cesium hexachloroiridate (Cs2IrCl6) (Fm-3m, No. 225) / GGA-PBEsol / unit cell volume (36 atoms) 1040 Å³
NbW2Mo (Pm, No. 6) / GGA-PBE / unit cell volume (4 atoms) 65.84 Å³
AuCuCoSn (P3m1) / GGA-PBEsol / unit cell volume 66.38 Å³ / number of formula units Z 1
MgSi5 (P-6m2, No. 187) / HSE06 / unit cell volume 91.81 Å³ / number of formula units Z 1 / volume per atom 15.30 Å³
CsGaCl3 (Pm-3m, No. 221) / LDA / unit cell volume 126.8 Å³ / number of atoms in the cell 5
AuAg2PdIn (R3m, No. 160) / GGA-PBEsol / unit cell volume (hexagonal axes, Z = 3) 259.1 Å³
Ti2CuPdAl2 (C2/m) / SevenNet-0 (machine-learned potential) / unit cell volume (12 atoms) 184.8 Å³
Ag2CuNbSe4 (I-4) / vdW-DF-cx / unit cell volume 389.6 Å³ / number of atoms in the cell 16 / volume per atom 24.35 Å³
LuSi (Cmcm) / r²SCAN / unit cell volume 158.7 Å³ / number of atoms in the cell 8
Ru2CoSn (Fm-3m, No. 225) / SevenNet-l3i5 (machine-learned potential) / unit cell volume (16 atoms) 234.6 Å³ / volume per atom 14.66 Å³
Ba2CaAu (P4/mmm, No. 123) / LDA / unit cell volume (Z = 1) 144.1 Å³ / volume per atom 36.02 Å³
alpha-quartz germanium oxide (P3221, No. 154) / PET-OMAD-S (machine-learned potential) / unit cell volume 122.4 Å³ / number of atoms in the cell 9
In4NSb3 (P3m1, No. 156) / r²SCAN / unit cell volume (Z = 1) 240.0 Å³
Zr3Si5C6Ge2 (P3m1) / rev-vdW-DF2 / unit cell volume (Z = 1) 229.1 Å³
BaSrCd10 (P6/mmm, No. 191) / PET-OMAD-S (machine-learned potential) / unit cell volume 296.6 Å³ / number of formula units Z 1
Al6P2AsSb3 (P3m1, No. 156) / GGA-PBEsol / unit cell volume (12 atoms) 299.9 Å³
CsVTe2 (C2/c, No. 15) / PET-OMat-S (machine-learned potential) / unit cell volume (Z = 4) 670.4 Å³ / volume per atom 41.90 Å³
La2Rh4CuBi3 (P-4m2, No. 115) / HISS / unit cell volume 215.3 Å³ / number of atoms in the cell 10
Hf2O2SeS (P21, No. 4) / GGA-PBE / unit cell volume 193.0 Å³ / number of atoms in the cell 12
TaAu2 (P4/nmm, No. 129) / r²SCAN / unit cell volume (6 atoms) 105.5 Å³
HfPt2Se5Te (Cm, No. 8) / SCAN+rVV10 / unit cell volume 434.6 Å³ / number of formula units Z 2
BaP2 (P6/mmm) / PET-MAD-S 1.6 (machine-learned potential) / unit cell volume 73.85 Å³ / number of formula units Z 1
Ta4NiP (P4/mcc, No. 124) / r2SCAN+rVV10 / unit cell volume 183.5 Å³ / number of formula units Z 2 / volume per atom 15.29 Å³
YZr2N3 (P-3m1, No. 164) / r2SCAN+rVV10 / unit cell volume 76.14 Å³ / number of formula units Z 1 / volume per atom 12.69 Å³